{"compound": "BaCuMgF₇", "space_group": "P2₁/c", "system": "T = 600 K", "method": "r²SCAN", "median free path (heat carriers) [nm]": 13, "median speed (heat carriers) [km/s]": 2.6, "median lifetime (heat carriers) [ps]": 4.6}
{"compound": "Cs₂LiVO₄", "space_group": "Cmc2₁", "system": "T = 300 K", "method": "r²SCAN", "median free path (heat carriers) [nm]": 11, "median speed (heat carriers) [km/s]": 1.7, "median lifetime (heat carriers) [ps]": 5.6}
{"compound": "La₄FeOS₆", "space_group": "Cm", "system": "T = 600 K", "method": "r²SCAN", "median free path (heat carriers) [nm]": 3.7, "median speed (heat carriers) [km/s]": 1.7, "median lifetime (heat carriers) [ps]": 2.2}
{"compound": "AgAuF₆", "space_group": "P312", "system": "T = 300 K", "method": "r²SCAN", "median free path (heat carriers) [nm]": 5.3, "median speed (heat carriers) [km/s]": 1.8, "median lifetime (heat carriers) [ps]": 3.5}
{"compound": "Pr₂O₂Te", "space_group": "I4/mmm", "system": "T = 600 K", "method": "r²SCAN", "median free path (heat carriers) [nm]": 6.1, "median speed (heat carriers) [km/s]": 2.3, "median lifetime (heat carriers) [ps]": 3.5}
{"compound": "omega-Zr", "space_group": "P6/mmm", "system": "T = 300 K", "method": "r²SCAN", "median free path (heat carriers) [nm]": 29, "median speed (heat carriers) [km/s]": 2.5, "median lifetime (heat carriers) [ps]": 11}
{"compound": "PtAu₂F₈", "space_group": "P1̄", "system": "T = 300 K", "method": "r²SCAN+rVV10", "median free path (heat carriers) [nm]": 11, "median speed (heat carriers) [km/s]": 1.7, "median lifetime (heat carriers) [ps]": 6.3}
{"compound": "BaPdWO₆", "space_group": "P312", "system": "T = 600 K", "method": "r²SCAN", "median free path (heat carriers) [nm]": 7.6, "median speed (heat carriers) [km/s]": 2.3, "median lifetime (heat carriers) [ps]": 3.5}